First-principles data

crystal & method & remark & result \\
\hline
cobalt aluminide (110) on molybdenum monocarbide (10−10) & r2SCAN+rVV10 & - & ideal work of separation 4.43 J/m2; adhesion energy W_ad (capped at twice the metal's surface energy) 4.43 J/m2; contact angle 48.9 degrees; vertical distance across the interface 1.61 Å \\
hafnium (0001) on nickel germanide (210) & r2SCAN+rVV10 & this method failed its lab check & ideal work of separation 3.54 J/m2; adhesion energy W_ad (capped at twice the metal's surface energy) 3.54 J/m2; contact angle 51 degrees \\
cubic ceria (110)/orthorhombic Sr2PdO3 (001) interface & r2SCAN+rVV10 & - & ideal work of separation 1.80 J/m2; shortest interatomic distance across the interface 2.34 Å; interface dipole Δ 1.24 eV \\
P63/mmc MoS2(0001) on P63mc ZnO(0001)A & r2SCAN+rVV10 & - & ideal work of separation 0.626 J/m2; shortest interatomic distance across the interface 2.60 Å; interface dipole Δ -0.287 eV \\
ruthenium aluminide (110) on baddeleyite-type hafnium oxide (−111) & r2SCAN+rVV10 & this method failed a lab check: a work of adhesion's change between two substrates & ideal work of separation 1.49 J/m2; adhesion energy W_ad (capped at twice the metal's surface energy) 1.49 J/m2; contact angle 117 degrees \\
cubic germanium telluride (110)/orthorhombic Si2CN4 (100) interface & r2SCAN+rVV10 & - & ideal work of separation 0.65 J/m2; shortest interatomic distance across the interface 1.92 Å; interface dipole Δ -0.84 eV \\
nickel monoaluminide (110) on lithium fluoride (001) & r2SCAN+rVV10 & this method failed a lab check: a work of adhesion's change between two substrates & ideal work of separation 0.31 J/m2; adhesion energy W_ad (capped at twice the metal's surface energy) 0.31 J/m2; contact angle 148 degrees \\
α-Li3N (11-20)/orthorhombic zinc orthostannate (001) [spinel (100)] interface & r2SCAN+rVV10 & - & ideal work of separation 2.12 J/m2; shortest interatomic distance across the interface 1.83 Å; interface dipole Δ -1.79 eV \\
nickel (111) on molybdenum mononitride (0001) & r2SCAN+rVV10 & - & ideal work of separation 3.63 J/m2; adhesion energy W_ad (capped at twice the metal's surface energy) 3.63 J/m2; contact angle 62 degrees; vertical distance across the interface 1.24 Å \\
titanium (0001) on ditantalum boride (101) & r2SCAN+rVV10 & - & ideal work of separation 4.77 J/m2; adhesion energy W_ad (capped at twice the metal's surface energy) 4.77 J/m2; contact angle 11 degrees; vertical distance across the interface 1.78 Å \\
rhombohedral GST124 (0001)/TiSi2-type RuAl2 (111) interface & r2SCAN+rVV10 & - & ideal work of separation 1.30 J/m2; shortest interatomic distance across the interface 2.63 Å \\
1T'-MoTe2 (001)/AlB2-type yttrium disilicide (11-20) interface & r2SCAN+rVV10 & - & ideal work of separation 0.51 J/m2; shortest interatomic distance across the interface 3.23 Å; Φ(MoTe2) − Φ(YSi2) 0.91 eV \\
tungsten (110) on V-terminated vanadium aluminum carbide (0001) & r2SCAN+rVV10 & - & ideal work of separation 5.87 J/m2; adhesion energy W_ad (capped at twice the metal's surface energy) 5.87 J/m2; contact angle 59.9 degrees; vertical distance across the interface 2.26 Å \\
cubic zinc sulfide (110)/rhombohedral RbHoSe2 (10-14) interface & r2SCAN+rVV10 & - & ideal work of separation 0.350 J/m2; shortest interatomic distance across the interface 2.53 Å; interface dipole Δ 0.976 eV \\
cubic gallium antimonide (111)A/rhombohedral Bi2Te2Se (0001) interface & r2SCAN+rVV10 & - & ideal work of separation 0.423 J/m2; shortest interatomic distance across the interface 2.95 Å \\
tetragonal VNi3 (101)/orthorhombic platinum silicide (101) interface & r2SCAN+rVV10 & - & ideal work of separation 5.28 J/m2; shortest interatomic distance across the interface 2.16 Å; Φ(VNi3) − Φ(PtSi) -0.471 eV \\
cubic titanium nitride (100)/hexagonal tungsten carbide (11-20) interface, lattice match 4 & r2SCAN+rVV10 & - & ideal work of separation 2.44 J/m2; shortest interatomic distance across the interface 2.02 Å; Φ(TiN) − Φ(WC) -1.99 eV \\
antimony (0001) on niobium carbide (001) & r2SCAN+rVV10 & - & ideal work of separation 0.71 J/m2; adhesion energy W_ad (capped at twice the metal's surface energy) 0.60 J/m2; contact angle 0 degrees; vertical distance across the interface 2.82 Å \\
orthorhombic KAs (010)/tetragonal lutetium phosphate (100) interface & r2SCAN+rVV10 & - & ideal work of separation 0.376 J/m2; shortest interatomic distance across the interface 2.54 Å; interface dipole Δ -1.37 eV \\
F-43m ZnTe(110) on F-43m AlSb(110) & r2SCAN+rVV10 & - & work of separation W_sep 1.18 J/m2; shortest interatomic distance across the interface 2.60 Å; interface dipole Δ -0.07 eV \\
cubic potassium selenide (111)/orthorhombic distrontium germanide (100) interface & r2SCAN+rVV10 & - & ideal work of separation 0.641 J/m2; shortest interatomic distance across the interface 3.26 Å; interface dipole Δ -1.82 eV \\
MAX-phase Ti2AlN (0001)/cubic YZn (111) interface & r2SCAN+rVV10 & - & ideal work of separation 3.51 J/m2; shortest interatomic distance across the interface 2.70 Å; Φ(Ti2AlN) − Φ(YZn) 1.13 eV \\
hexagonal InGaO3 (0001)/hexagonal molybdenum disulfide (0001) interface & r2SCAN+rVV10 & - & ideal work of separation 0.29 J/m2; shortest interatomic distance across the interface 3.07 Å; interface dipole Δ 0.65 eV \\
hexagonal aluminum nitride (10-10)/hexagonal lead iodide (0001) [4H polytype] interface & r2SCAN+rVV10 & - & ideal work of separation 0.342 J/m2; shortest interatomic distance across the interface 2.89 Å; interface dipole Δ 0.628 eV \\
Pnma CaSc2O4(100) on C2/m AlNbO4(001) & r2SCAN+rVV10 & - & ideal work of separation 1.00 J/m2; shortest interatomic distance across the interface 1.85 Å; interface dipole Δ -1.05 eV \\
hexagonal zirconium (0001)/rhombohedral sodium lutetium sulfide (10-14) interface & r2SCAN+rVV10 & this method failed a lab check: work of separation & ideal work of separation 1.38 J/m2 \\
tetragonal Rb2CaH4 (001)/tetragonal tin dioxide (100) interface & r2SCAN+rVV10 & - & ideal work of separation 0.345 J/m2; shortest interatomic distance across the interface 2.98 Å; interface dipole Δ -1.79 eV \\
orthorhombic rhodium(III) oxide (100)/rosiaite-type lead metaantimonate (10-12) interface & r2SCAN+rVV10 & - & ideal work of separation 1.54 J/m2; shortest interatomic distance across the interface 2.02 Å; interface dipole Δ -0.47 eV \\
Pm-3m YZn(111) on Fm-3m La(111) & r2SCAN+rVV10 & - & ideal work of separation 2.21 J/m2; shortest interatomic distance across the interface 2.96 Å; Φ(YZn) − Φ(La) 0.523 eV \\
tetragonal copper gallium diselenide (110)/fluorite-type mercuric fluoride (110) interface & r2SCAN+rVV10 & - & ideal work of separation 1.42 J/m2; shortest interatomic distance across the interface 1.83 Å \\
F-43m AlSb(110) on Cmc21 Mg2PN3(100) & r2SCAN+rVV10 & - & ideal work of separation 0.681 J/m2; shortest interatomic distance across the interface 1.93 Å; interface dipole Δ 2.44 eV \\
P-4m2 InGaSb2(100) [zincblende (110)] on Pnma GeSe(100) & r2SCAN+rVV10 & - & ideal work of separation 0.326 J/m2; shortest interatomic distance across the interface 3.04 Å; interface dipole Δ -0.198 eV \\